Calculated properties

Ru2Sr2CP2 in C2/m, No. 12
functional: PBEsol+DMFT
linear specific heat coefficient γ: 10.486 mJ/(mol K²)

NH8F5 in I41/a, No. 88
functional: r2SCAN+rVV10
50 K vibrational entropy: 28 J/(mol K)
100 K vibrational entropy: 78 J/(mol K)
200 K vibrational entropy: 162 J/(mol K)
298 K vibrational entropy: 227 J/(mol K)
600 K vibrational entropy: 370 J/(mol K)
1000 K vibrational entropy: 497 J/(mol K)

dicobalt phosphide (Co2P) in Fm-3m, No. 225
functional: r2SCAN, harmonic
upper bound over lower bound of the lowest forbidden phonon frequency range (DFT-r2SCAN, 1 if there is none): 1.29
zero-point energy (r2SCAN): 54.1 meV per atom
vibrational entropy S_vib at 298 K (r2SCAN): 61.2 J/(mol K)
volumetric heat capacity at 298 K in the harmonic approximation (r2SCAN): 3.14 MJ/(m³·K)
experimental value: Co2P (rhomb, Pnma): standard entropy 77.4 J/(mol K) (298 K)

CaPtGa in Pnma
functional: DFT (r2SCAN)
E_above_hull: 0.0 meV per atom
cohesive energy: 4.52 eV per atom
DOS at the Fermi level: 0.55 per eV per atom
γ_bare: 3.87 mJ/(mol K²)
density: 8.52 g/cm^3
formation energy per atom including spin-orbit coupling: -0.968 eV per atom

amorphous Al0.78Ta0.14Zr0.08O1.68
functional: r2SCAN+rVV10
remark: a learned potential made the glass
vibrational entropy at 300 K: 1.77 k_B per atom
zero-point vibrational energy (ZPVE): 85.9 meV per atom

Co-Al compound Co5Al2 in R-3m, No. 166
functional: PBEsol+DMFT
linear specific heat coefficient γ: 153.02 mJ/(mol K²)

amorphous Hf0.82Y0.1La0.08O1.91
functional: r2SCAN+rVV10
remark: a learned potential made the glass
vibrational entropy at 300 K: 2.51 k_B per atom
zero-point vibrational energy (ZPVE): 65.4 meV per atom

Sc-Ir-Ga compound ScIrGa5 in P4/mmm, No. 123
functional: DFT (r2SCAN)
E_above_hull: 0.0 meV per atom
cohesive energy: 4.17 eV per atom
DOS at the Fermi level: 0.29 per eV per atom
γ_bare: 4.83 mJ/(mol K²)
density: 8.18 g/cm^3
formation energy per atom including spin-orbit coupling: -0.548 eV per atom